thallium actinium bismuth sulfide (Tl₃Ac₂BiS₆) (C2/m, monoclinic)
functional: HSE
calculated electronic band gap: 1.97 eV

Zr3Al (Pm-3m)
functional: r²SCAN
calculated electronic band gap: 0.00 eV
experimental value: band gap 0 eV (a metal, no gap)

cerium vanadium nitride (Ce₃V₂N₆) (I4/mmm, tetragonal)
functional: HSE
calculated electronic band gap: 0.00 eV

Li₂O₆TeW (P2₁/c, monoclinic), on the r2SCAN structure
functional: PBE0
calculated electronic band gap: 5.67 eV

tantalum silicide (Ta₂Si) (I4/mcm, tetragonal)
functional: r²SCAN
calculated electronic band gap: 0.00 eV
experimental value: band gap 0 eV (metallic, no gap)

copper gallium germanide (CuGaGe) (F4̄3m, cubic)
functional: GGA-PBEsol
calculated electronic band gap: 0.00 eV

sodium cadmium nickel chloride (Na₂CdNiCl₆) (R3, rhombohedral)
functional: r²SCAN+U
calculated electronic band gap: 3.27 eV

potassium iron arsenide (K₃FeAs₂) (Ibam, orthorhombic)
functional: HSE
calculated electronic band gap: 1.24 eV

neodymium cobalt oxide (Nd₂CoO₄) (I4/mmm, tetragonal)
functional: HSE
remark: doubtful: the run may have ended in a false, metastable or unconverged electronic or spin state
calculated electronic band gap: 0.00 eV

Hg₄PbSe₄Te (Imm2, orthorhombic)
functional: LDA
remark: doubtful: the gap is so narrow that the bands may be crossed or inverted
calculated electronic band gap: 0.03 eV

Ca₂Li₄MgN₆Si₂ (C2/m, monoclinic)
functional: HSEsol
calculated electronic band gap: 4.53 eV

P₂S₆Ti (Fdd2, orthorhombic)
functional: HSE
calculated electronic band gap: 2.33 eV

CaCdTe2 (P-421m)
functional: r²SCAN
calculated electronic band gap: 0.87 eV

nowackiite (As₄Cu₆S₁₂Zn₃)
functional: DD-r²SCANH with spin-orbit coupling
calculated electronic band gap: 1.53 eV

B₂Be₂O₅ (C2, monoclinic)
functional: r²SCAN
calculated electronic band gap: 7.82 eV

Cl₂IRb (P6₃/mmc, hexagonal)
functional: r²SCAN
calculated electronic band gap: 2.56 eV